Crystal & Symmetry & Case & Theory & Theoretical E$_{g}$ [eV] \\
\hline
BaLaCuO$_{5}$B & P4bm & - & r²SCAN & 0.54 \\
CsCl-type CoSi & Pm-3m & +1.6% uniaxial strain along [001] & GW (G0W0 from PBEsol) & 0.00 \\